DFT results

Compound  Space group  Functional  Result
Rb3SmTm2S6  C2/m  r²SCAN+rVV10  electron effective mass m_e* along the b direction 0.49 m_e; a-axis electron effective mass 0.49 m_e; electron effective mass perpendicular to the ab plane 0.67 m_e
K3AmO4  P2/c  r2SCAN meta-GGA  effective mass m_n* for electrons 5° away from the c axis 2.4 m_e; effective mass of conduction electrons along a direction inclined 5° to the reciprocal lattice vector a* 14 m_e